DFT results

- Lu3Fe7Co2 [R-3m, rhombohedral]: r2SCAN B_0 124 GPa